Computed values

Zr3Ru2Zn [P4/mmm, No. 123]; r2SCAN; product of resistivity and electron mean free path along the least favourable axis: 37.1 ×10⁻¹⁶ Ω m²
MnRh2O6 [P42/mnm, No. 136]; r²SCAN+U; Mn atomic magnetic moment μ(Mn): 2.62 Bohr magnetons; Rh atomic magnetic moment μ(Rh): -0.45 Bohr magnetons
ordered BaIn0.5Ga2Al1.5 [P-4m2, No. 115]; r2SCAN; modulus of the indium nuclear quadrupole coupling e²Qq/h: 167 MHz; In NQR frequency ν_NQR (highest line): 27.9 MHz
PbZnS2 [R-3m, No. 166]; PBEsol (remark: without LO-TO splitting); highest Γ-point phonon frequency: 269 cm-1
Pt4Sb [Imma, No. 74]; r2SCAN; bare Drude plasma energy: 3.42 eV; lowest of the three principal unscreened plasma energies: 2.87 eV; lowest plasmon energy: 13.49 eV; quasi-static Q_LSPR (−ε1/ε2) at 633 nm: 0.06; solar absorptivity of the opaque material: 38 %; VLT (10 nm film): 15 %
CoCuAl [P4/nmm, No. 129]; SevenNet-0 (machine-learned potential); C44: 62.96 GPa; Poisson's ratio from the Hill-averaged bulk and shear moduli: 0.366
Ir4SbAs3Te4 [P1, No. 1]; LDA; calculated band-gap energy: 0.7 eV
cubic Y2O3 [Ia-3], N on O's site next to N on O's site; HSE06; pairing energy (N_{O}^+1 + N_{O}^+2 ⇌ (N_{O}–N_{O})^+3, positive means attraction): 4.20 eV; pairing energy (N_{O}^0 + N_{O}^+2 ⇌ (N_{O}–N_{O})^+2, positive means attraction): 4.05 eV; pairing energy (N_{O}^0 + N_{O}^+1 ⇌ (N_{O}–N_{O})^+1, positive means attraction): 3.07 eV; pairing energy (N_{O}^-1 + N_{O}^-1 ⇌ (N_{O}–N_{O})^-2, positive means attraction): -0.29 eV
RbIrF6 [R-3m]; r2SCAN; E_above_hull: 0.0 meV atom⁻¹; energy of cohesion: 3.79 eV/atom; density ρ: 4.97 g/cc; ΔEf with SOC: -2.170 eV/atom
Cs2NaV3O9 [P-6c2, No. 188], temperature: 300; Boltzmann equation in PET-MAD, on a structure that the potential relaxed and DFT didn't; mean relative phonon linewidth at 300 K (BTE, machine-learning potential): 19.50 %
Mg2In2Se5 [P-3m1, No. 164], selenium-on-indium antisite (Se_{In}); r²SCAN+rVV10 with HSE06 band edges; charge-state transition level (0/−1) referenced to the VBM: 0.89 eV; charge-state transition level (0/−1) under the CBM: 0.55 eV
Ni8Rh [I4/mmm]; r2SCAN; logarithmic derivative of the magnetic moment with respect to volume: 0.63; bulk modulus (K): 223 GPa
chalcostibite CuSbS2 [Pnma], on the r2SCAN+rVV10 structure; mTASK; calculated lowest direct bandgap: 1.48 eV [experiment: smallest direct gap 1.6 eV (300 K, optical absorption)]
AgCu(SO4)2 [R-3, No. 148]; r2SCAN; electron DOS effective mass: 5.0 m₀; Nc at 300 K: 2.8e+20 per cm³; ΔE to next CB (same spin): 0.06 eV; energy of the opposite-spin conduction band minimum above the CBM: 3.65 eV; hole effective mass mh*: 4.3 m₀; hole DOS mass mdh: 7.3 m₀
WSi2 (110)/MoTe2 monolayer junction; r²SCAN+rVV10; unrelaxed work of separation W_sep: 0.974 J m⁻²; interface distance d: 2.79 Å; contact work function: 4.32 eV
double perovskite Ba2CdTeO6; PBEsol; volume: 15 Å3/atom